Simulation summary

TlAuBrCl in Ima2 by r2SCAN => total magnetic moment 0.00 μB per formula unit
Ba5CuC2O2 in Pm by r2SCAN (remark: the magnetic order is undecided) => magnetic moment 0.23 μB/formula unit